Simulation summary

When WMo2O9 (Amm2) is calculated with r²SCAN+D4, the net moment is 0.00 μB/formula unit.

When Mn$_{2}$Pd$_{3}$ intermetallic (No. 139) is calculated with DFT-PBEsol (remark: not the ground state), the net moment is 8.91 μB/formula unit.

We ran r²SCAN+U on ErCu6O8Cl (Fm-3m, no. 225) (remark: 4f moments left out) and found that its net moment is 4.0 μB/formula unit.

When NaRbHF (No. 129) is calculated with r²SCAN+rVV10, the net moment is 0.00 μB/formula unit.

We ran r²SCAN+rVV10 on the thallium mercury sulfide Tl$_{2}$HgS$_{4}$ (No. 111) and found that its net moment is 0.00 μB/formula unit.

When the lanthanum osmium hydride LaOsH$_{6}$ (No. 166) is calculated with DFT (r2SCAN), the net moment is 1.00 μB/formula unit.

We ran EV93 on HoSCl (No. 59) (remark: another spin order may be lower) and found that its net moment is 4.00 μB/formula unit.

We ran r²SCAN+rVV10 on the palladium chloride PdCl$_{2}$ (No. 136) and found that its net moment is 0.00 μB/formula unit.